According to HSE06 hybrid DFT, Ba incorporated on the Hf sublattice adjacent to Zr incorporated on the Hf sublattice in monoclinic HfO2 (remark: the host may rearrange around Ba_Hf–Zr_Hf(+1); a lower state of Ba_Hf–Zr_Hf(+1) may be missing; shallow levels aren't counted) has a most positive stable charge state of 1 e.